Computed values

Formula & Space group & Functional & Remark & Result \\
\hline
amorphous La64Ti36 oxide & - & r2SCAN+rVV10 & a learned potential made the glass & mass per unit volume 5.557 g cm⁻³; Young's modulus 91.793 GPa; ⟨CN_cation⟩ 6.422; mean bond length 2.330 Å; ΔEf -3.640 eV/atom \\
Sr₃Pb₂O₇ & I4/mmm & HSE06 & - & crystal density 6.992 g cm⁻³; mean NN distance 2.226 Å; cell length a 4.235 Å; unit-cell parameter c 20.91 Å; ⟨d⟩ from the Pb site to its 6 NNs 2.117 Å \\
Ba3SrTi2Re2O12 & Pn-3m & r2SCAN & - & crystal density 7.54 g cm⁻³; formation energy ΔEcp relative to the most competing phases 19 meV atom⁻¹; cohesion energy 6.20 eV/atom \\
non-crystalline Ta₂O₅-TiO₂-ZrO₂ (molar ratio 24.2:41:34.8) & - & r2SCAN+rVV10 & a learned potential made the glass & volumetric mass density 6.16 g cm⁻³ \\
La2Ni4GaAl3 & P-4m2 & PBEsol & - & crystal density 6.436 g cm⁻³; mean NN distance 2.558 Å; cell length a 4.239 Å; unit-cell parameter c 9.522 Å; mean radius of the first coordination shell around the nickel site 2.422 Å \\
Fe₈Co₈Ga₅Te₄ & P4/mmm & r2SCAN & - & crystal density 7.40 g cm⁻³; formation energy ΔEcp relative to the most competing phases 382 meV atom⁻¹; cohesion energy 3.85 eV/atom; density of states at the Fermi level 0.47 per eV per atom \\
Rb₂(OH)Br & P2₁/m & r2SCAN+rVV10 & - & crystal density 3.49 g cm⁻³; formation energy ΔEcp relative to the most competing phases 9 meV atom⁻¹; cohesion energy 3.32 eV/atom \\
Ti3V3Sb2 & Pmm2 & r2SCAN & - & crystal density 6.78 g cm⁻³ \\